First-principles data

When monoclinic HfZrNb2O8 (#10) is calculated with PET-OMAD-S (machine-learned potential), the unit cell volume is 124.7 Å³ and the number of formula units Z is 1.
We ran DFT-r2SCAN on Li3Tl7 (P63mc) and found that its cell volume is 501.2 Å³ and its number of atoms in the cell is 20.
We ran r2SCAN+D3(BJ) on Al4Se3S (P3m1) and found that its volume of the unit cell is 384.5 Å³ and its number of formula units Z is 2.
When rhombohedral Al5InPAs5 (#146) is calculated with DFT-PBEsol, the cell volume (hexagonal axes) is 837.5 Å³ and the number of formula units Z is 3.
When monoclinic Li8Se3SO16 (#3) is calculated with DFT-PBEsol, the unit cell volume is 328.3 Å³ and the number of atoms in the cell is 28.
When cubic ZnAl3 (#221) is calculated with DFT-r2SCAN, the unit cell volume is 62.72 Å³ and the number of atoms in the cell is 4.
When InVNAs (R3m) is calculated with DFT-PBEsol (remark: doubtful), the unit-cell volume (hexagonal axes) is 199.5 Å³, the number of atoms in the cell is 12 and the volume per atom is 16.63 Å³.
When monoclinic La4N3F3 (#10) is calculated with DFT-PBEsol, the unit-cell volume (Z = 1) is 170.3 Å³.